First-principles data

Formula & Space group & Method & Incompressibility [GPa] \\
\hline
CdZnO$_2$ & P$\bar{4}$m2, tetragonal & r2SCAN meta-GGA & 127 \\
Al$_6$Sn$_5$ & R$\bar{3}$c, rhombohedral & MACE-MPA-0 (machine-learned potential) & 48 \\
CoGa(BO$_3$)$_2$ & R$\bar{3}$, rhombohedral & r2SCAN meta-GGA & 227 \\
Sr$_3$ZrSi$_2$O$_9$ & P2$_1$/c, monoclinic & r2SCAN meta-GGA & 104 \\
Cs$_2$Ag$_2$SnTe$_4$ & C222, orthorhombic & r2SCAN+rVV10 & 17 \\
Pr$_4$C$_2$Cl$_5$ & Immm, orthorhombic & r2SCAN meta-GGA & 40 \\
AgBi$_2$SnSe$_5$ & Cmc2$_1$, orthorhombic & r2SCAN+rVV10 & 37 \\
CuNi$_{14}$CoTh$_{16}$N$_{32}$ & I4, tetragonal & r2SCAN meta-GGA & 186 \\
K$_2$SiAs$_2$ & Ibam, orthorhombic & DFT (PBEsol) & 23 \\
Lu$_2$ZnC & P6$_3$/mmc, hexagonal & PET-OMat-S (machine-learned potential) & 70 \\
ScPd$_4$Au & F$\bar{4}$3m, cubic & DFT (PBEsol) & 169 \\
CaAg$_3$O(PO$_4$)$_3$ & P2$_1$/m, monoclinic & r2SCAN meta-GGA & 74 \\